| formula | symmetry | functional | electronic density of states at the Fermi level N(EF) [per eV per atom] |
|---|---|---|---|
| CaScZrIr2 | I-4m2 | r²SCAN | 0.49 |
| AgMnSe2 | P-3m1 | r²SCAN | 0.34 |
| PdSb4 | P2_1/c | r²SCAN+rVV10 | 0.35 |
| Y7Ge3N2 | Cmmm | r²SCAN | 0.47 |